Simulation summary

HSE06+D3 run on C3 Cl1 N1 (P21/m), under 1.5 GPa finished: longest distance from C to its first shell of neighbours = 1.354 Å, change in volume = -13.57 %